Calculated properties

Formula & Space group & Case & Method & Remark & Result \\
\hline
AgIn6Sn3 & P21/m & - & r2SCAN meta-GGA & - & average Bader charge of Ag -0.44 e; average Bader charge of In 0.16 e; average Bader charge of Sn -0.17 e \\
Sc$_2$VAlO$_6$ & R3, rhombohedral & aluminum-site germanium, 1 out of 4 & optPBE-vdW & doubtful: it includes the strain energy of another functional's geometry & substitutional energy 4.7 eV \\
Hf$_4$Cu$_3$Bi & I4/mmm, tetragonal & - & r2SCAN meta-GGA & - & magnetic moment 0.0 Bohr magnetons per atom \\
Hf6RuBi2 & P-62m & - & r2SCAN meta-GGA & - & DOS at E$_F$ with SOC 0.62 per eV per atom \\